Calculated properties

With r²SCAN+rVV10, we obtain for ZrSb [P6₃/mmc] a wavelength (dip in reflectance) of 640 nm and a reflectance (dip in reflectance) of 41 %.
With r2SCAN, we obtain for Cu₄Se₃ [Fd3̄m] a wavelength (dip in reflectance) of 660 nm and a reflectance (dip in reflectance) of 3 %.
Calculations on Ca₂RhIrN₂ [Pmmm] with r2SCAN yield a wavelength (dip in reflectance) of 490 nm and a reflectance (dip in reflectance) of 41 %.
Calculations on LaNiAs [P63/mmc] with r2SCAN yield a wavelength (dip in reflectance) of 720 nm and a reflectance (dip in reflectance) of 40 %.
Calculations on La₂Pd₆B [P3̄m1] with r2SCAN yield a wavelength (dip in reflectance) of 420 nm and a reflectance (dip in reflectance) of 45 %.
With r2SCAN, we obtain for Ca₂MgPd₃As₄ [P4̄m2] a wavelength (dip in reflectance) of 480 nm and a reflectance (dip in reflectance) of 28 %.
With r2SCAN, we obtain for Sc3Ru3Ga2B [P-62m] a wavelength (dip in reflectance) of 480 nm and a reflectance (dip in reflectance) of 45 %.
Calculations on Sc₃NiPt₂ [P4/mmm] with r2SCAN yield a wavelength (dip in reflectance) of 410 nm and a reflectance (dip in reflectance) of 26 %.
With r2SCAN, we obtain for Ti₂TaZn [P4/mmm] a wavelength (dip in reflectance) of 450 nm and a reflectance (dip in reflectance) of 52 %.
Calculations on La₂PdAu₃Si₄ [P4̄m2] with r2SCAN yield a wavelength (dip in reflectance) of 720 nm and a reflectance (dip in reflectance) of 45 %.
With r²SCAN+rVV10, we obtain for La₇Bi₃N₂ [I4/mmm] a wavelength (dip in reflectance) of 660 nm and a reflectance (dip in reflectance) of 26 %.
Calculations on niobium(IV) oxide [P1̄] with r2SCAN yield a wavelength (dip in reflectance) of 400 nm and a reflectance (dip in reflectance) of 13 %.
Calculations on Sc₅HfPd₆ [Immm] with r2SCAN yield a wavelength (dip in reflectance) of 440 nm and a reflectance (dip in reflectance) of 20 %.
Calculations on Sr₂Au₃InAl₄ [P4̄m2] with r2SCAN yield a wavelength (dip in reflectance) of 740 nm and a reflectance (dip in reflectance) of 58 %.
With r²SCAN+rVV10, we obtain for Tl₂CuAuSe₄ [I4̄] a wavelength (dip in reflectance) of 440 nm and a reflectance (dip in reflectance) of 22 %.
Calculations on Ca₄Cd₃In [I4/mmm] with r2SCAN yield a wavelength (dip in reflectance) of 620 nm and a reflectance (dip in reflectance) of 45 %.